Calculated properties

Formula	Symmetry	Case	Functional	Remark	Result
Sr2TiO4 (001) [I4/mmm]/AgCuS (010) [Cmcm]	-	-	r2SCAN+rVV10 with HSE06 band edges	-	valence band step from AgCuS to Sr2TiO4 -1.63 eV; conduction band step from AgCuS to Sr2TiO4 0.77 eV
sinoite (disilicon dinitride oxide)	-	B atom occupying a Si lattice site	DD-RSH-CAM	further charges may be stable	(+/0) donor level above the valence band 1.29 eV; (+/0) donor level below the conduction band 6.85 eV; (0/-) acceptor level above the valence band 2.25 eV; (0/-) acceptor level below the conduction band 5.89 eV
CaO6SrZr2	No. 123	-	DFT (r2SCAN)	-	V/N 14.1 A^3/atom
MgScCrS4	Imma	at 300 K	DFT (r2SCAN)	-	κL along a 14 W/(m K); lattice thermal conductivity κl in the b direction 13 W/(m K); lattice thermal conductivity along the c axis 13 W/(m K)
PdC	P-3	-	r2SCAN+rVV10	-	mass per unit volume 8.37 g/cc; energy above the lowest-energy combination of other phases 78 meV atom⁻¹; cohesive energy Ec 6.00 eV atom⁻¹; DOS(EF) 0.60 per eV per atom
AgRuTi4	No. 123	-	DFT (r2SCAN)	metallic, and in good metals electrons carry most of the heat	κel at 300 K from the Wiedemann–Franz relation 41 W/(m K); Pugh's ductility index (B/G) 1.91; longitudinal wave velocity 5.92 km s⁻¹; sound velocity vT (shear mode) 3.29 km s⁻¹; average speed of sound 3.66 km s⁻¹; θD 431 K; amorphous limit of the lattice thermal conductivity 1.1 W/(m K)
Hf5Mn4Zn	P4/mmm	-	DFT (r2SCAN)	-	(ρλ)_max (worst transport axis) 23.6 ×10⁻¹⁶ Ω m²; spin polarization of the current 5 %
AgCa2Ga7	No. 115	-	DFT (r2SCAN)	-	n(Ag 4d) per atom summed over filled states 9.7; occupied Ag 4d band center relative to the Fermi level -5.41 eV; n(Ga 4s) per atom summed over filled states 1.1; occupied Ga 4s band center relative to the Fermi level -6.82 eV; n(Ga 4p) per atom summed over filled states 2.4; occupied Ga 4p band center relative to the Fermi level -3.44 eV
CdGa2O4	P-42m	-	DFT (r2SCAN)	-	V/N 14.0 A^3/atom
Al (111) [Fm-3m] on top of AgGaTe2 (110) [I-42d], coincidence cell 2	-	-	r2SCAN+rVV10 with HSE06 band edges	this method failed a lab check: a barrier's change between two metals on one substrate	Schottky barrier to the conduction band 0.388 eV; Schottky barrier to the valence band 0.671 eV
TiAgSi2	P4/nmm	-	LAK	-	DOS near EF (about ±0.2 eV) 0.431 states/eV per atom
F12LiRh3Tl2	No. 166	-	hybrid DFT (HSE06)	-	calculated smallest direct gap 3.46 eV; calculated Eg (with SOC) 3.36 eV; calculated direct band gap with SOC 3.36 eV
Na2CoHfF8	Cmmm	-	r2SCAN+U	-	Co spin moment magnitude (with SOC) 2.55 Bohr magnetons; net spin moment μS from a spin-orbit calculation 3.00 μB per formula unit
Al4C4Si	No. 186	(0001) biaxial strain, ε = +1.5%	DFT (r2SCAN)	-	lowest q = 0 optical phonon frequency ν_opt (minus sign if imaginary) 84.54 cm-1
Zn(OTf)2	No. 148	hole-type charge carriers	HSE06 with spin–orbit coupling	-	absolute Seebeck coefficient S(T = 900 K) at doping level N = 1e+18 cm⁻³ 818 μV/K; absolute Seebeck coefficient S(T = 900 K) at doping level N = 1e+19 cm⁻³ 620 μV/K; absolute Seebeck coefficient S(T = 900 K) at doping level N = 1e+20 cm⁻³ 421 μV/K; absolute Seebeck coefficient S(T = 900 K) at doping level N = 1e+21 cm⁻³ 221 μV/K
GeLa4S2	No. 63	-	r2SCAN+rVV10	-	average Bader charge of La 1.30 e; average Bader charge of Ge -1.99 e; average Bader charge of S -1.60 e
CaMn2NP	No. 63	-	DFT (r2SCAN)	-	Pugh's ductility index (B/G) 1.07; longitudinal wave velocity 6.04 km s⁻¹; sound velocity vT (shear mode) 3.90 km s⁻¹; average speed of sound 4.28 km s⁻¹; θD 522 K; amorphous limit of the lattice thermal conductivity 1.3 W/(m K)
orthorhombic lanthanum copper oxide	-	-	DFT (r2SCAN)	-	avg. Bader vol. (La) 18.1 Å³; avg. Bader vol. (Cu) 8.4 Å³; avg. Bader vol. (O) 12.7 Å³
AgIn5Se8	P-42m	-	r2SCAN+rVV10	-	averaged Ag self-IFC 50 N/m; averaged In self-IFC 138 N/m; averaged Se self-IFC 115 N/m
CdS3Zn2	No. 9	at T = 600 K	DFT (r2SCAN)	-	phonon frequency below which 50% of the heat is carried 37 cm-1; phonon frequency below which 90% of the heat is carried 87 cm-1
Cu2MgS4Ti	No. 82	-	DFT (r2SCAN)	doubtful	average electron effective mass 1.47 m₀
pyrite-type SnO2	Pa-3	V on Sn's site	r2SCAN with HSE06 band edges	further charges may be stable	number of singly occupied orbitals in the +1 charge state 0.00; number of singly occupied orbitals in the 0 charge state 1
GaIr3La4	No. 25	-	DFT (r2SCAN)	-	C_abs/V of a small sphere in water (400–700 nm) 14 μm²/μm³; C_abs/V of a small sphere in water (700–1350 nm) 4.7 μm²/μm³
KInTi2O6	C2/c	-	DFT (r2SCAN)	-	electron DOS effective mass 6.8 m₀; Nc at 300 K 4.4e+20 per cm³; CB1–CB2 separation 0.04 eV; hole eff. mass 6.8 m₀; hole DOS mass mdh 10 m₀; VB effective density of states at 300 K 8.1e+20 per cm³